* amorphous La50Ni44P6: r2SCAN (remark: a learned potential made the glass; not converged) thermopower at 300 K -3.0 μV K⁻¹
* tungsten-niobium-nickel glass (50 at.% W, 32 at.% Nb and 18 at.% Ni): r2SCAN (remark: a learned potential made the glass; some cells are partly ordered; not converged) thermopower at 300 K 0.8 μV K⁻¹